Task: estimate the DFT (r2SCAN) result for InSb (indium antimonide) [P4/mmm, no. 123].
Answer: unit cell volume 174.8 Å³ and number of formula units Z 3